DFT results

## Cr<sub>2</sub>MnAl (space group Immm)
DFT (r2SCAN) results
field gradient Vzz (Cr): -0.91 ×10²¹ V/m²
field gradient's asymmetry (Cr): 0.33
quadrupole coupling size (Cr): 3.29 MHz
highest NQR line (Cr): 1.67 MHz
field gradient Vzz (Mn): -2.15 ×10²¹ V/m²
field gradient's asymmetry (Mn): 0.50

## Cs<sub>2</sub>Rb<sub>3</sub>KI<sub>6</sub> (space group C2/m)
r2SCAN+rVV10 results
highest phonon frequency: 111 cm-1
highest longitudinal phonon frequency at gamma: 111 cm-1
mean phonon frequency: 60 cm-1
Debye temperature of the mean phonon frequency: 115 K
widest phonon gap: 0 cm-1
zero point energy: 11.2 meV/atom